Ca4AgBi in C2/c, No. 15 | DFT (r2SCAN) | N(EF) including spin-orbit coupling 0.49 per eV per atom
NiIrGe2 in Pmc2_1, No. 26 | DFT (r2SCAN) | N(EF) including spin-orbit coupling 0.29 per eV per atom
Ti6CBi in R-3m, No. 166 | DFT (r2SCAN) | N(EF) including spin-orbit coupling 0.46 per eV per atom
Ca2Ir2Ga3Al in Cm, No. 8 | DFT (r2SCAN) | N(EF) including spin-orbit coupling 0.47 per eV per atom
Rb3U3GeSe8 in R-3m, No. 166 | r2SCAN+rVV10 | N(EF) including spin-orbit coupling 0.29 per eV per atom
Ta14NbSn in Cmmm, No. 65 | DFT (r2SCAN) | N(EF) including spin-orbit coupling 1.14 per eV per atom
MgRh2Bi4 in R-3m, No. 166 | r2SCAN+rVV10 | N(EF) including spin-orbit coupling 0.53 per eV per atom
MgHfPt in Pnma, No. 62 | DFT (r2SCAN) | N(EF) including spin-orbit coupling 0.43 per eV per atom | atomization energy per atom with SOC 5.15 eV atom⁻¹
Sc4FeIr3 in I4/mmm, No. 139 | DFT (r2SCAN) | N(EF) including spin-orbit coupling 0.24 per eV per atom | atomization energy per atom with SOC 5.81 eV atom⁻¹
Sr3IrN3 in P6_3/m, No. 176 | DFT (r2SCAN) | N(EF) including spin-orbit coupling 0.56 per eV per atom
BaRu3Sn6 in Cmcm, No. 63 | DFT (r2SCAN) | N(EF) including spin-orbit coupling 0.42 per eV per atom
SrNi6Sn6 in Immm, No. 71 | DFT (r2SCAN) | N(EF) including spin-orbit coupling 0.59 per eV per atom